## tetragonal Sr2PdPtN in P4/mmm
r²SCAN results
plasma frequency: 3.98 eV
rms Fermi velocity: 6.95 ×10⁵ m/s
resistivity times mean free path: 22.3 ×10⁻¹⁶ Ω m²
lowest plasma frequency: 1.72 eV
highest plasma frequency: 6.46 eV
resistivity times mean free path along best axis: 8.80 ×10⁻¹⁶ Ω m²

## triclinic BaAu6Al4 in P1
r²SCAN results
plasma frequency: 3.16 eV
rms Fermi velocity: 5.44 ×10⁵ m/s
resistivity times mean free path: 28.8 ×10⁻¹⁶ Ω m²
lowest plasma frequency: 2.88 eV
highest plasma frequency: 3.41 eV
resistivity times mean free path along best axis: 25.0 ×10⁻¹⁶ Ω m²

## tetragonal HfTiMoZn in P4mm
r²SCAN results
plasma frequency: 4.50 eV
rms Fermi velocity: 3.90 ×10⁵ m/s
resistivity times mean free path: 10.0 ×10⁻¹⁶ Ω m²
lowest plasma frequency: 3.67 eV
highest plasma frequency: 4.85 eV
resistivity times mean free path along best axis: 8.63 ×10⁻¹⁶ Ω m²

## tetragonal SrLa4Pd4 in I4/m
r²SCAN results
plasma frequency: 2.88 eV
rms Fermi velocity: 3.97 ×10⁵ m/s
resistivity times mean free path: 24.9 ×10⁻¹⁶ Ω m²
lowest plasma frequency: 2.43 eV
highest plasma frequency: 3.61 eV
resistivity times mean free path along best axis: 15.8 ×10⁻¹⁶ Ω m²

## monoclinic Ca2Ga2Ge in C2/m
r²SCAN results
plasma frequency: 2.05 eV
rms Fermi velocity: 3.73 ×10⁵ m/s
resistivity times mean free path: 46.9 ×10⁻¹⁶ Ω m²
lowest plasma frequency: 1.53 eV
highest plasma frequency: 2.54 eV
resistivity times mean free path along best axis: 32.5 ×10⁻¹⁶ Ω m²

## tetragonal SrLa2MgCo in P4/mmm
r²SCAN results
plasma frequency: 2.94 eV
rms Fermi velocity: 3.80 ×10⁵ m/s
resistivity times mean free path: 24.5 ×10⁻¹⁶ Ω m²
lowest plasma frequency: 2.57 eV
highest plasma frequency: 3.11 eV
resistivity times mean free path along best axis: 22.2 ×10⁻¹⁶ Ω m²

## monoclinic AgAu5In in C2/c
r²SCAN results
plasma frequency: 6.12 eV
rms Fermi velocity: 9.46 ×10⁵ m/s
resistivity times mean free path: 13.1 ×10⁻¹⁶ Ω m²
lowest plasma frequency: 5.70 eV
highest plasma frequency: 6.46 eV
resistivity times mean free path along best axis: 11.4 ×10⁻¹⁶ Ω m²

## hexagonal CaIn2Sb2 in P63/mmc
r2SCAN+rVV10 results
plasma frequency: 0.84 eV
rms Fermi velocity: 5.07 ×10⁵ m/s
resistivity times mean free path: 364 ×10⁻¹⁶ Ω m²
lowest plasma frequency: 0.68 eV
highest plasma frequency: 1.09 eV
resistivity times mean free path along best axis: 246 ×10⁻¹⁶ Ω m²

## trigonal Cs3NaMn2I9 in P-3m1
r2SCAN+U+rVV10 results
plasma frequency: 0.84 eV
rms Fermi velocity: 2.31 ×10⁵ m/s
resistivity times mean free path: 176 ×10⁻¹⁶ Ω m²
lowest plasma frequency: 0.64 eV
highest plasma frequency: 0.93 eV
resistivity times mean free path along best axis: 149 ×10⁻¹⁶ Ω m²

## tetragonal Rh3AgZn4 in P4/mmm
r²SCAN results
plasma frequency: 5.38 eV
rms Fermi velocity: 6.60 ×10⁵ m/s
resistivity times mean free path: 12.2 ×10⁻¹⁶ Ω m²
lowest plasma frequency: 4.36 eV
highest plasma frequency: 5.83 eV
resistivity times mean free path along best axis: 10.0 ×10⁻¹⁶ Ω m²

## rhombohedral SrNiZn2 in R-3m
r²SCAN results
plasma frequency: 5.26 eV
rms Fermi velocity: 6.69 ×10⁵ m/s
resistivity times mean free path: 13.0 ×10⁻¹⁶ Ω m²
lowest plasma frequency: 2.54 eV
highest plasma frequency: 6.19 eV
resistivity times mean free path along best axis: 9.81 ×10⁻¹⁶ Ω m²

## rhombohedral CuCo3Pd2Se8 in R3m
r²SCAN results
plasma frequency: 2.61 eV
rms Fermi velocity: 3.15 ×10⁵ m/s
resistivity times mean free path: 24.2 ×10⁻¹⁶ Ω m²
lowest plasma frequency: 2.45 eV
highest plasma frequency: 2.88 eV
resistivity times mean free path along best axis: 22.0 ×10⁻¹⁶ Ω m²

## orthorhombic CaAg2Al5 in Immm
r²SCAN results
plasma frequency: 5.48 eV
rms Fermi velocity: 9.10 ×10⁵ m/s
resistivity times mean free path: 15.7 ×10⁻¹⁶ Ω m²
lowest plasma frequency: 4.78 eV
highest plasma frequency: 6.54 eV
resistivity times mean free path along best axis: 11.3 ×10⁻¹⁶ Ω m²

## hexagonal Zr6RhGe2 in P-62m
r²SCAN results
plasma frequency: 3.22 eV
rms Fermi velocity: 2.54 ×10⁵ m/s
resistivity times mean free path: 12.9 ×10⁻¹⁶ Ω m²
lowest plasma frequency: 2.52 eV
highest plasma frequency: 4.29 eV
resistivity times mean free path along best axis: 7.85 ×10⁻¹⁶ Ω m²

## cubic Ti3SnB in Pm-3m
r²SCAN results
plasma frequency: 2.80 eV
rms Fermi velocity: 2.77 ×10⁵ m/s
resistivity times mean free path: 17.5 ×10⁻¹⁶ Ω m²

## orthorhombic YMoSi in Pnma
r²SCAN results
plasma frequency: 2.73 eV
rms Fermi velocity: 3.21 ×10⁵ m/s
resistivity times mean free path: 22.4 ×10⁻¹⁶ Ω m²
lowest plasma frequency: 2.17 eV
highest plasma frequency: 3.31 eV
resistivity times mean free path along best axis: 14.5 ×10⁻¹⁶ Ω m²

## rhombohedral Sc3Hf4TiN8 in R-3m
r²SCAN results
plasma frequency: 5.77 eV
rms Fermi velocity: 7.20 ×10⁵ m/s
resistivity times mean free path: 11.2 ×10⁻¹⁶ Ω m²
lowest plasma frequency: 5.57 eV
highest plasma frequency: 6.15 eV
resistivity times mean free path along best axis: 10.1 ×10⁻¹⁶ Ω m²

## rhombohedral Ca2Rh3As in R-3m
r²SCAN results
plasma frequency: 3.82 eV
rms Fermi velocity: 4.46 ×10⁵ m/s
resistivity times mean free path: 16.3 ×10⁻¹⁶ Ω m²
lowest plasma frequency: 3.63 eV
highest plasma frequency: 4.18 eV
resistivity times mean free path along best axis: 15.1 ×10⁻¹⁶ Ω m²

## monoclinic SnNb4Se8 in C2/m
r2SCAN+rVV10 results
plasma frequency: 1.90 eV
rms Fermi velocity: 2.60 ×10⁵ m/s
resistivity times mean free path: 37.1 ×10⁻¹⁶ Ω m²
lowest plasma frequency: 0.72 eV
highest plasma frequency: 2.74 eV
resistivity times mean free path along best axis: 18.3 ×10⁻¹⁶ Ω m²

## hexagonal La3Co in P63/mcm
r²SCAN results
plasma frequency: 2.57 eV
rms Fermi velocity: 2.52 ×10⁵ m/s
resistivity times mean free path: 20.4 ×10⁻¹⁶ Ω m²
lowest plasma frequency: 2.19 eV
highest plasma frequency: 3.21 eV
resistivity times mean free path along best axis: 13.3 ×10⁻¹⁶ Ω m²

## orthorhombic Ca6Si2Sb in Immm
r²SCAN results
plasma frequency: 0.90 eV
rms Fermi velocity: 1.77 ×10⁵ m/s
resistivity times mean free path: 115 ×10⁻¹⁶ Ω m²
lowest plasma frequency: 0.86 eV
highest plasma frequency: 0.93 eV
resistivity times mean free path along best axis: 108 ×10⁻¹⁶ Ω m²

## tetragonal Y2TiIr3Si4 in P-4m2
r²SCAN results
plasma frequency: 3.95 eV
rms Fermi velocity: 3.98 ×10⁵ m/s
resistivity times mean free path: 13.7 ×10⁻¹⁶ Ω m²
lowest plasma frequency: 2.49 eV
highest plasma frequency: 4.50 eV
resistivity times mean free path along best axis: 11.2 ×10⁻¹⁶ Ω m²

## tetragonal Ca2LaInO in P4/mmm
r²SCAN results
plasma frequency: 1.00 eV
rms Fermi velocity: 2.49 ×10⁵ m/s
resistivity times mean free path: 145 ×10⁻¹⁶ Ω m²
lowest plasma frequency: 0.59 eV
highest plasma frequency: 1.15 eV
resistivity times mean free path along best axis: 117 ×10⁻¹⁶ Ω m²

## cubic AgNiCo4S8 in F-43m
r²SCAN results
plasma frequency: 1.27 eV
rms Fermi velocity: 1.62 ×10⁵ m/s
resistivity times mean free path: 58.3 ×10⁻¹⁶ Ω m²